{"compound": "ZrHSe", "space_group": "P-6m2, #187", "method": "r²SCAN+rVV10", "spin polarisation of the current, negative for the minority spin [%]": 0.00, "root-mean-square Fermi velocity [10⁵ m/s]": 5.73, "lowest plasma frequency of any direction [eV]": 5.58, "resistivity times mean free path [10⁻¹⁶ Ω m²]": 8.6, "resistivity times mean free path, along the best axis [10⁻¹⁶ Ω m²]": 8.0, "resistivity times mean free path, along the worst axis [10⁻¹⁶ Ω m²]": 8.9}
{"compound": "titanium tantalum germanide TiTa4Ge3", "space_group": "I4/mcm, #140", "method": "r²SCAN", "spin polarisation of the current, negative for the minority spin [%]": 0.00, "lowest plasma frequency of any direction [eV]": 2.43, "highest plasma frequency of any direction [eV]": 2.60, "resistivity times mean free path [10⁻¹⁶ Ω m²]": 38.1, "resistivity times mean free path, along the best axis [10⁻¹⁶ Ω m²]": 35.7, "resistivity times mean free path, along the worst axis [10⁻¹⁶ Ω m²]": 39.5}
{"compound": "Au-Cd compound Au2Cd3", "space_group": "P-3m1, #164", "method": "r²SCAN", "spin polarisation of the current, negative for the minority spin [%]": 0.00, "lowest plasma frequency of any direction [eV]": 7.17, "highest plasma frequency of any direction [eV]": 7.47, "resistivity times mean free path [10⁻¹⁶ Ω m²]": 11.0, "resistivity times mean free path, along the best axis [10⁻¹⁶ Ω m²]": 10.9, "resistivity times mean free path, along the worst axis [10⁻¹⁶ Ω m²]": 11.3}